compound, method, result
tetragonal NbP(001)/orthorhombic AuSn₄(010), r2SCAN+rVV10, shortest distance across 2.79 Å
body-centered cubic Ta(110)/rhombohedral Sb₂Te₂Se(0001), r2SCAN+rVV10, shortest distance across 2.70 Å; interface dipole 0.715 eV